Pd2SnGe [P21/m] by r2SCAN meta-GGA → energy of formation -0.45 eV per atom
Sc2HfZn3 [P4/mmm] by r2SCAN meta-GGA → net spin moment (with spin-orbit coupling) 0.60 μB per formula unit
TaVMo2 [Pmma] by r2SCAN meta-GGA → electrons per atom (filled shells, Ta 5d) 3.9, band centre from the Fermi level (filled shells, Ta 5d) -2.19 eV, electrons per atom (filled shells, V 3d) 3.8, band centre from the Fermi level (filled shells, V 3d) -1.52 eV, electrons per atom (filled shells, Mo 4d) 5.3, band centre from the Fermi level (filled shells, Mo 4d) -2.08 eV
RbFeSi2O6 [C2/c] by r²SCAN+U → largest atomic moment 4.04 μB, magnetisation 0.00 T, lead of parallel spins over the best other order -24 meV per magnetic atom
K2CdGeO4 [I-4] by r2SCAN meta-GGA (remark: without LO-TO splitting) → top optical phonon 751 cm⁻¹
Sr2IrZn3 [Fmmm] by r2SCAN meta-GGA → states at Fermi level with spin-orbit coupling 0.59 per eV per atom
K4Zr5O12 [P-3m1] by r2SCAN meta-GGA (remark: has imaginary modes) → most imaginary phonon frequency -39 cm-1, highest phonon frequency 881 cm-1
Ni2PdAl3 [P4/mmm] by r2SCAN meta-GGA → bulk modulus 175 GPa
cuprite Cu2O, H(i)-H(i) complex by HSE06 hybrid DFT (remark: the host may rearrange around H_i–H_i(-2); the host may rearrange around H_i(-1)) → binding energy (positive if they attract) (H_i(-1) + H_i(-1) → H_i–H_i(-2)) 0.55 eV
C14H24Cu2O18 [P-1] by r²SCAN+rVV10 → electrons per atom (filled shells, Cu 3d) 9.2, band centre from the valence band top (filled shells, Cu 3d) -1.86 eV, electrons per atom (filled shells, H 1s) 0.4, band centre from the valence band top (filled shells, H 1s) -7.15 eV, electrons per atom (filled shells, C 2p) 2.5, band centre from the valence band top (filled shells, C 2p) -5.21 eV
CaGeSi [R-3m] by r2SCAN meta-GGA → energy of formation -0.48 eV per atom
MgSc2O4 [Fd-3m] by AFQMC on cohesion (with the RPA's size correction) → cohesive energy by AFQMC 6.542 eV per atom, share of the cohesive energy that comes from correlation 30 %
CrAu3 [Pm-3m], on the lattice of CrIr3 by DFT (PBEsol) → lowest optical phonon at the zone centre (negative if imaginary) 140.5 cm⁻¹
Sn2Nb2O7 [C2/m], electron carriers by r²SCAN + spin-orbit coupling → highest power factor over relaxation time (300 K) 17 ×10¹⁰ W/(m K² s), highest power factor over relaxation time (600 K) 37 ×10¹⁰ W/(m K² s), highest power factor over relaxation time (900 K) 43 ×10¹⁰ W/(m K² s)
Mn3Fe3Te2O16 [P1] by r²SCAN+U → net moment 0.38 μB per atom
Cs2ZrSe3 [Cmcm], at 300 K by r²SCAN+rVV10 → median speed (heat carriers along the worst direction) 1.2 km/s, median lifetime (heat carriers along the worst direction) 2.6 ps